{"formula": "InBi2", "sg": "P21/m", "xc": "r²SCAN+rVV10", "In 5s PDOS at EF (states/eV/In atom)": 0.082, "In 5p PDOS at EF (states/eV/In atom)": 0.20, "Bi 6s PDOS at EF (states/eV/Bi atom)": 0.021, "Bi 6p PDOS at EF (states/eV/Bi atom)": 0.32}
{"formula": "TlPdPuS3", "sg": "Cmcm", "xc": "r2SCAN", "Tl 6s PDOS at EF (states/eV/Tl atom)": 0.047, "Tl 6p PDOS at EF (states/eV/Tl atom)": 0.074, "Pd 4d PDOS at EF (states/eV/Pd atom)": 0.34, "Pu 6d PDOS at EF (states/eV/Pu atom)": 0.039, "Pu 5f PDOS at EF (states/eV/Pu atom)": 0.30, "S 3p PDOS at EF (states/eV/S atom)": 0.14}
{"formula": "Nb2PdPt3", "sg": "Pmm2", "xc": "r2SCAN", "Nb 4d PDOS at EF (states/eV/Nb atom)": 0.87, "Pd 4d PDOS at EF (states/eV/Pd atom)": 0.25, "Pt 5d PDOS at EF (states/eV/Pt atom)": 0.29}
{"formula": "Ba2Au3Ge", "sg": "Pmm2", "xc": "r2SCAN", "Ba 5d PDOS at EF (states/eV/Ba atom)": 0.42, "Au 5d PDOS at EF (states/eV/Au atom)": 0.073, "Ge 4s PDOS at EF (states/eV/Ge atom)": 0.046, "Ge 4p PDOS at EF (states/eV/Ge atom)": 1.07}
{"formula": "InGa3Sn2", "sg": "Cmcm", "xc": "r2SCAN", "In 5s PDOS at EF (states/eV/In atom)": 0.11, "In 5p PDOS at EF (states/eV/In atom)": 0.29, "Ga 4s PDOS at EF (states/eV/Ga atom)": 0.080, "Ga 4p PDOS at EF (states/eV/Ga atom)": 0.28, "Sn 5s PDOS at EF (states/eV/Sn atom)": 0.079, "Sn 5p PDOS at EF (states/eV/Sn atom)": 0.41}
{"formula": "LaZrTi", "sg": "P4/nmm", "xc": "r2SCAN", "La 5d PDOS at EF (states/eV/La atom)": 1.05, "La 4f PDOS at EF (states/eV/La atom)": 0.16, "Zr 4d PDOS at EF (states/eV/Zr atom)": 0.83, "Ti 3d PDOS at EF (states/eV/Ti atom)": 0.95}
{"formula": "La6Bi3As2Se", "sg": "C2/m", "xc": "r²SCAN+rVV10", "Se 4p PDOS at EF (states/eV/Se atom)": 0.033}
{"formula": "ScZrAg", "sg": "C2/m", "xc": "r2SCAN", "Sc 3d PDOS at EF (states/eV/Sc atom)": 0.67, "Zr 4d PDOS at EF (states/eV/Zr atom)": 0.62, "Ag 4d PDOS at EF (states/eV/Ag atom)": 0.029}
{"formula": "Sr2CaPt7Si2", "sg": "R-3m", "xc": "r2SCAN", "Sr 4d PDOS at EF (states/eV/Sr atom)": 0.28, "Ca 3d PDOS at EF (states/eV/Ca atom)": 0.18, "Pt 5d PDOS at EF (states/eV/Pt atom)": 0.21, "Si 3p PDOS at EF (states/eV/Si atom)": 0.30}
{"formula": "TiRhZn6", "sg": "P-6m2", "xc": "r2SCAN", "Ti 3d PDOS at EF (states/eV/Ti atom)": 1.43, "Rh 4d PDOS at EF (states/eV/Rh atom)": 0.60, "Zn 3d PDOS at EF (states/eV/Zn atom)": 0.010}
{"formula": "Y4Cu2S", "sg": "C2/m", "xc": "r2SCAN", "Y 4d PDOS at EF (states/eV/Y atom)": 0.82, "Cu 3d PDOS at EF (states/eV/Cu atom)": 0.067, "S 3p PDOS at EF (states/eV/S atom)": 0.046}
{"formula": "AgInS2", "sg": "P3m1", "xc": "r²SCAN+rVV10", "Ag 4d PDOS at EF (states/eV/Ag atom)": 0.14, "In 5s PDOS at EF (states/eV/In atom)": 0.035, "In 5p PDOS at EF (states/eV/In atom)": 0.024, "S 3p PDOS at EF (states/eV/S atom)": 0.16}
{"formula": "Si3C", "sg": "P-4m2", "xc": "r2SCAN", "Si 3p PDOS at EF (states/eV/Si atom)": 0.070, "C 2p PDOS at EF (states/eV/C atom)": 0.031}
{"formula": "SrCaMnRuO6", "sg": "P21", "xc": "r²SCAN+U", "Sr 4d PDOS at EF (states/eV/Sr atom)": 0.005, "Ca 3d PDOS at EF (states/eV/Ca atom)": 0.005, "Mn 3d PDOS at EF (states/eV/Mn atom)": 0.34, "Ru 4d PDOS at EF (states/eV/Ru atom)": 0.17, "O 2p PDOS at EF (states/eV/O atom)": 0.062}
{"formula": "La3Zr2TaN6", "sg": "C2/m", "xc": "r2SCAN", "La 5d PDOS at EF (states/eV/La atom)": 0.58, "La 4f PDOS at EF (states/eV/La atom)": 0.11, "Zr 4d PDOS at EF (states/eV/Zr atom)": 0.29, "Ta 5d PDOS at EF (states/eV/Ta atom)": 0.37, "N 2p PDOS at EF (states/eV/N atom)": 0.075}
{"formula": "Y2ZnTe", "sg": "Cmcm", "xc": "r²SCAN+rVV10", "Y 4d PDOS at EF (states/eV/Y atom)": 1.02, "Zn 3d PDOS at EF (states/eV/Zn atom)": 0.017, "Te 5s PDOS at EF (states/eV/Te atom)": 0.007, "Te 5p PDOS at EF (states/eV/Te atom)": 0.081}